Calculated properties

1. Ag5Al7Y (Imm2): r²SCAN cell volume (26 atoms) 453.7 Å³, volume per atom 17.45 Å³
2. As5O9Rb3 (P31m): GGA-PBEsol cell volume 351.3 Å³, number of atoms in the cell 17, volume per atom 20.67 Å³